Computed values

| Formula | Symmetry | Method | Remark | Result |
|---|---|---|---|---|
| PdNiSi | P3m1 | GGA-PBEsol | - | cell volume 75.57 Å³; number of atoms in the cell 6 |
| PtNiSi | F-43m | SevenNet-l3i5 (machine-learned potential) | - | cell volume (12 atoms) 169.6 Å³ |
| CuAsTe3 | Cmc2_1 | r2SCAN meta-GGA | - | cell volume (Z = 4) 567.9 Å³ |
| V2CoGa | Immm | GGA-PBEsol | - | cell volume 96.95 Å³; number of atoms in the cell 8; volume per atom 12.12 Å³ |
| Pr2Co2Al | C2/c | GGA-PBE | - | cell volume (Z = 4) 407.6 Å³; volume per atom 20.38 Å³ |
| MnCr6Ga6 | Immm | GGA-PBEsol | - | cell volume 357.6 Å³; number of formula units Z 2 |
| KLuO2 | P6_3/mmc | r2SCAN+D3(BJ)-ATM | - | cell volume (8 atoms) 120.5 Å³ |
| Ba3Ca3SeS5 | Cm | r2SCAN-L | - | cell volume 671.2 Å³; number of formula units Z 2; volume per atom 27.97 Å³ |
| aluminium nitride | - | PBE+D3(BJ) | - | cell volume 41.68 Å³; number of formula units Z 2 |
| MgPtCuGa | F-43m | r2SCAN meta-GGA | - | cell volume 231.6 Å³; number of formula units Z 4 |
| NaCuSe | Cmme | AM05 | - | cell volume 300.2 Å³; number of formula units Z 4 |
| strontium boride | Pm-3m | DFT-LDA | - | cell volume (Z = 1) 70.80 Å³ |
| ilmenite FeTiO3 | R-3 | GGA-PBEsol | - | cell volume (hexagonal axes) 302.4 Å³; number of formula units Z 6 |
| Sc4Co7Ge6 | Im-3m | GGA-PBE | - | cell volume 483.8 Å³; number of formula units Z 2 |
| Ca2Mn3Sb2O12 | P312 | r2SCAN meta-GGA | - | cell volume (Z = 1) 230.5 Å³ |
| La2Mn4RhB4 | Fmmm | MACE-MPA-0 (machine-learned potential) | doubtful: it relaxed to a cell whose proportions differ from the given one's by over 8% | cell volume 588.0 Å³; number of atoms in the cell 44 |
| Sn3SSe3Te2 | P3m1 | rev-vdW-DF2 | - | cell volume (Z = 1) 247.5 Å³ |
| BaIr | Pnma | PET-OMat-S (machine-learned potential) | - | cell volume (8 atoms) 250.3 Å³ |
| CaY2SnO6 | R3 | HSE06 hybrid DFT | - | cell volume (hexagonal axes) 415.4 Å³; number of atoms in the cell 30; volume per atom 13.85 Å³ |
| CoNi3 | R-3m | r2SCAN meta-GGA | - | cell volume (hexagonal axes) 127.3 Å³; number of atoms in the cell 12; volume per atom 10.61 Å³ |
| V4O7 | P-1 | RPBE | - | cell volume (Z = 2) 230.1 Å³ |
| Sc8CN3 | R-3m | r2SCAN+rVV10 | - | cell volume (hexagonal axes) 583.6 Å³; number of atoms in the cell 36; volume per atom 16.21 Å³ |
| Rb2ZrF6 | P-3m1 | r2SCAN+D3 | - | cell volume (Z = 1) 151.7 Å³ |
| NbTiGe | I4/mmm | r2SCAN meta-GGA | - | cell volume 196.4 Å³; number of atoms in the cell 12 |
| YIr2In7 | I4/mmm | r2SCAN meta-GGA | - | cell volume (Z = 2) 452.0 Å³ |
| stishovite (silicon dioxide) | P4_2/mnm | GGA-PBE | - | cell volume (Z = 2) 48.04 Å³ |
| HfTa2Si2 | P4/mbm | GGA-PBEsol | - | cell volume 160.1 Å³; number of atoms in the cell 10 |
| Hf2NbCN2 | I4mm | PET-OMAD-S (machine-learned potential) | - | cell volume 136.3 Å³; number of formula units Z 2 |
| SrHN | I4mm | PET-MAD-S 1.6+D3(BJ) (machine-learned potential) | - | cell volume (6 atoms) 84.47 Å³ |
| V4O9 | Pnma | r2SCAN meta-GGA | - | cell volume (52 atoms) 600.6 Å³ |
| GeSi3 | R-3 | GGA-PBE | - | cell volume (hexagonal axes) 463.0 Å³; number of formula units Z 6; volume per atom 19.29 Å³ |
| NbN | P-62m | r2SCAN meta-GGA | - | cell volume 68.76 Å³; number of formula units Z 3 |